Simulation summary

Calculations on intermetallic Ti6AgIn5 [Cmmm] with r²SCAN yield a Ti 3d projected DOS at the Fermi level (states/eV per Ti atom) of 0.44, an Ag 4d projected DOS at the Fermi level (states/eV per Ag atom) of 0.042, an In 5s projected DOS at the Fermi level (states/eV per In atom) of 0.005 and an In 5p projected DOS at the Fermi level (states/eV per In atom) of 0.079.
With r²SCAN, we obtain for intermetallic MgPd3Zn2 [P4/mmm] an E_f of -0.6 eV/atom.